Compound, Space group, Theory, e⁻ polaron eff. mass [m0]
beryllium sulfide (BeS), No. 160, r²SCAN, 0.74